BaCu2SnTe2Se2 [P3121] (temperature: 600, bands: hse06, carriers: electrons, doping: 19) was studied in phonons at Γ and the response to a field (r2SCAN+rVV10), where its static dielectric constant εs (AMSET input) equals 14.4 and its effective energy of the polar optical phonons equals 16 meV.

CuBe2GaTe4 [I-4] (temperature: 600, bands: hse06, carriers: holes, doping: 19) was studied in phonons at Γ and the response to a field (r2SCAN), where its static dielectric constant εs (AMSET input) equals 10.3 and its effective energy of the polar optical phonons equals 32 meV.

CuAgAsP3 [P21/c] (temperature: 600, bands: hse06, carriers: electrons, doping: 19) was studied in phonons at Γ and the response to a field (r2SCAN+rVV10), where its static dielectric constant εs (AMSET input) equals 16.4 and its effective energy of the polar optical phonons equals 15 meV.

La3Au3Bi4 [I-43d] (temperature: 900, bands: hse06, carriers: holes, doping: 19) was studied in phonons at Γ and the response to a field (r2SCAN), where its static dielectric constant εs (AMSET input) equals 35.2 and its effective energy of the polar optical phonons equals 12 meV.